In3Tl3AlAs7 (R3m) was studied in r2SCAN, where its unit-cell volume (hexagonal axes, Z = 3) equals 1199 Å³.

InSnSb (F-43m) was studied in HSE06, where its unit-cell volume (12 atoms) equals 387.7 Å³.

Within PBEsol, Ru2CuAl3 (P4/mmm) is found to have a unit-cell volume (6 atoms) of 78.69 Å³.

Ti3HfCP3 (R3m) was studied in PET-MAD-S 1.6 (machine-learned potential), where its unit-cell volume (hexagonal axes) equals 350.7 Å³, its number of atoms in the cell equals 24 and its volume per atom equals 14.61 Å³.

HgZn3STe3 (R3m) was studied in LDA, where its unit-cell volume (hexagonal axes) equals 634.6 Å³ and its number of formula units Z equals 3.

Within r2SCAN, zinc-blende CdSe is found to have a unit-cell volume (8 atoms) of 231.8 Å³.

Within r²SCAN+U+rVV10, CrF5 (Pbcm) is found to have a unit-cell volume (24 atoms) of 308.6 Å³ and a volume per atom of 12.86 Å³.

Ti2RuNiBi2 (I-42d) was studied in MACE-MPA-0 (machine-learned potential), where its unit-cell volume equals 472.4 Å³ and its number of formula units Z equals 4.

Within PET-OMat-S+D3(BJ) (machine-learned potential), As2S2Se (R-3m) is found to have a unit-cell volume (hexagonal axes) of 315.3 Å³ and a number of atoms in the cell of 15.

Ca2NiWO6 (P21/c) was studied in CHGNet 0.3.0 (machine-learned potential), where its unit-cell volume (20 atoms) equals 238.9 Å³.

spinel MgAl2S4 was studied in r2SCAN, where its unit-cell volume equals 1056 Å³ and its number of formula units Z equals 8.

Within r²SCAN+rVV10, K3VO4 (P2_13) is found to have a unit-cell volume of 550.4 Å³ and a number of formula units Z of 4.

CuO (P4_2/m) was studied in r²SCAN+U, where its unit-cell volume (Z = 8) equals 160.6 Å³.

Ru3Bi5 (R-3m) was studied in r²SCAN+rVV10, where its unit-cell volume (hexagonal axes, Z = 3) equals 664.3 Å³ and its volume per atom equals 27.68 Å³.

Li2PrIrH8 (P-3m1) was studied in r2SCAN, where its unit-cell volume equals 109.8 Å³ and its number of formula units Z equals 1.

Within r2SCAN, Cs4Mg2Zn2As3P (Fmm2) is found to have a unit-cell volume (48 atoms) of 1409 Å³ and a volume per atom of 29.36 Å³.

Cs2MoOCl5 (I4mm) was studied in CHGNet 0.3.0 (machine-learned potential), where its unit-cell volume equals 581.0 Å³ and its number of formula units Z equals 2.

Within PBEsol, LiAu2 (Fd-3m) (remark: doubtful) is found to have a unit-cell volume (24 atoms) of 450.0 Å³.

Within r2SCAN, WIr4Ag3 (I4/mmm) is found to have a unit-cell volume of 246.5 Å³, a number of atoms in the cell of 16 and a volume per atom of 15.40 Å³.

Within SOGGA, Ba2IrH5 (I4mm) is found to have a unit-cell volume (16 atoms) of 248.2 Å³ and a volume per atom of 15.51 Å³.

Within PBEsol, W2AuPd3 (Pmm2) is found to have a unit-cell volume of 89.84 Å³, a number of formula units Z of 1 and a volume per atom of 14.97 Å³.

VAgGa2 (P4/mmm) was studied in r2SCAN, where its unit-cell volume (4 atoms) equals 60.33 Å³ and its volume per atom equals 15.08 Å³.

ScGaO3 (P6_3cm) was studied in r²SCAN+rVV10, where its unit-cell volume (30 atoms) equals 323.7 Å³ and its volume per atom equals 10.79 Å³.

SrRuO3 (I4/mcm) was studied in PBE, where its unit-cell volume (20 atoms) equals 248.5 Å³ and its volume per atom equals 12.42 Å³.